Simulation summary

crystal & space group & method & result \\
\hline
TiPt$_3$S$_3$Te$_4$Se & Cm & rev-vdW-DF2 & unit cell volume (24 atoms) 546.2 Å³; volume per atom 22.76 Å³ \\
ScPO$_4$ & P2/c & r²SCAN & unit cell volume 111.8 Å³; number of atoms in the cell 12 \\
HfZrPt$_4$Ni$_2$ intermetallic & I4/mmm & GGA-PBEsol & unit cell volume 238.0 Å³; number of formula units Z 2 \\
NaSnF2Cl & P21/m & HSE & unit cell volume (10 atoms) 197.1 Å³ \\